SrCr2O4 (P2/c); r2SCAN+U; unit cell volume (Z = 2) 176.1 Å³; volume per atom 12.58 Å³
PbZnTe₂ (P3m1); r2SCAN+D3(BJ); volume of the conventional unit cell (Z = 2) 275.7 Å³
Sc₂TlC (R3̄m); DFT-r2SCAN; cell volume V (hexagonal axes) 223.6 Å³; number of formula units Z 3
Au2InBi (P4/mmm); DFT-r2SCAN; unit cell volume (4 atoms) 97.79 Å³
Mg2PdAg (Fm-3m); BLYP; unit-cell volume 286.0 Å³; number of formula units Z 4
NiGaSe₂ (Pmn2₁); DFT-PBEsol; conventional cell volume (Z = 2) 165.2 Å³
Zr₂PdSb₃ (P4̄m2); AM05; unit-cell volume (6 atoms) 130.4 Å³
ReCuPt4Ga2 (R-3m); PET-OMat-S (machine-learned potential); volume of the unit cell (hexagonal axes) 361.5 Å³; number of formula units Z 3; volume per atom 15.06 Å³